Formula, Symmetry, Theory, 44 component of the elastic stiffness tensor in Voigt notation [GPa], 55 component of the elastic stiffness tensor in Voigt notation [GPa], 66 component of the elastic stiffness tensor in Voigt notation [GPa]
TaVMo6, Cmmm, DFT-r2SCAN, 154, 90.0, 91.9